formula; symmetry; theory; remark; net magnetic moment [μB per formula unit]
Fe2MnGeN; I4/mcm, no. 140; PBEsol; -; 1.19
TiMnTe8; P422, no. 89; r2SCAN+rVV10; another spin order may be lower; 3.60
MgAl2Zr6N9; R3m, no. 160; r2SCAN; -; 0.00
GdBe2Si2; I4/mmm, no. 139; r2SCAN; -; 0.00
YIrO4; Pca2_1, no. 29; r2SCAN; -; 0.00
ScIn4N5; F-43m, no. 216; r2SCAN; -; 0.00
HeHg3; P6_3/mmc, no. 194; HSE06+D3; -; 0.00
Mn2STe; Cm, no. 8; optB88-vdW; -; 0.00
Zr3TiAu4Al4; C2/m, no. 12; PBEsol; -; 0.24
BaSrMn2O6; P-6m2, no. 187; HSE06; not the ground state; 6.0
W2RhZn; P4mm, no. 99; r2SCAN; -; 0.00
TaNiCo3Cu; R3m; r2SCAN+rVV10; another spin order may be lower; 4.35
Ta2CoAl3; R-3m, no. 166; r2SCAN; -; 0.00
VReS3Se; P3m1, no. 156; PBE+D3(BJ); -; 0.38
NaCrHfTe4; Cm, no. 8; r2SCAN; other calculations of this phase find no net moment; 3.00
CuCoF6; P2_1/c, no. 14; r2SCAN+U; -; 0.00